[r2SCAN] monoclinic lanthanum orthotantalate (P21/c): m_e* (DOS) = 2.1 mₑ, effective density of states at the conduction band edge at 300 K = 7.9e+19 cm^-3, energy distance from the lowest conduction band to the next = 0.00 eV, hole effective mass m_h* = 3.5 mₑ, m_dh* = 4.7 mₑ, valence band effective density of states N_v at 300 K = 2.6e+20 cm^-3
[r2SCAN] Ir5Sr2Zn12 (R-3m): ρ × λ (worst axis) = 29.4 ×10⁻¹⁶ Ω m², degree of transport spin polarisation = 2 %
[r²SCAN+rVV10] C4H9N3O6 (P1): enthalpy of formation = -0.6 eV atom⁻¹
[PBEsol] Sc3Sn (Pm-3m): Poisson's ratio (Hill) = 0.293, v_L (polycrystal) = 4.898 km s⁻¹, aggregate shear-wave velocity V_S = 2.650 km s⁻¹, elastic Debye temperature θ_D = 314.4 K
[r2SCAN] Ag2CaIn5 (Immm): CIE L* = 89, CIELAB a* (+ red, − green) = 1, b* (CIELAB color) = 3, CIELAB chroma = 3
[r2SCAN] Cu2O5Y2 (Pnma): avg. on-site spring constant k of Y = 216 N/m, avg. on-site spring constant k of Cu = 226 N/m, avg. on-site spring constant k of O = 181 N/m
[r2SCAN] Sr2Rh5Ge4 (Fmmm): second-order elastic constant C11 = 222 GPa, second-order elastic constant C12 = 56.3 GPa, second-order elastic constant C13 = 97.4 GPa, second-order elastic constant C22 = 148 GPa, second-order elastic constant C23 = 90.9 GPa, second-order elastic constant C33 = 201 GPa
[r²SCAN+rVV10] InSbSe (Cm), at 600 K: frequency below which phonons contribute 50% of κ_L in 100 nm grains = 37 cm-1, frequency below which phonons contribute 90% of κ_L in 100 nm grains = 73 cm-1
[HSE06] Ba2Cu3I2O4 (I4/mmm): calculated smallest direct gap = 2.19 eV
[LDA] CoP2U (P4/nmm), +1% uniaxial strain along [001]: total magnetic moment per atom = 0.2 μB per atom
[PBEsol] AuHfSc2 (P4/mmm): elastic constant C13 = 83.98 GPa, elastic constant C33 = 91.31 GPa, elastic constant C44 = 62.79 GPa, Poisson's ratio (Hill) = 0.329, v_L (polycrystal) = 3.828 km s⁻¹, aggregate shear-wave velocity V_S = 1.933 km s⁻¹
[r²SCAN+U+rVV10] Cl6CoSc (C2): distance to the convex hull = 69 meV per atom, ρ = 2.87 g/cm3
[LDA] MgYCu (P-62m) (remark: doubtful: it includes the strain energy of another functional's geometry): enthalpy of formation = -0.2 eV atom⁻¹
[rVV10] In2Ga2S3Se (Cm), +2% biaxial strain in the (100) plane: minimum optical phonon frequency ω_min at the Γ point (imaginary modes negative) = 50.83 cm-1
[r²SCAN+rVV10 shifted to the HSE06 gap] dipotassium hexabromoniobate (P21/c): calculated absorption onset energy minus bandgap = 0.06 eV, optical absorption edge at 10 μm⁻¹ (direct transitions only) = 1.48 eV, optical absorption coefficient for vertical transitions at a wavelength of 589 nm = 0.00 per μm, ideal solar conversion efficiency of a 0.5 micron thick PV cell without phonon-assisted absorption = 13.1 %
[r²SCAN+rVV10] dipotassium disulfide (P-62m): enthalpy of formation = -1.1 eV atom⁻¹; vs experiment: formation enthalpy -432.2 kJ/mol (298 K)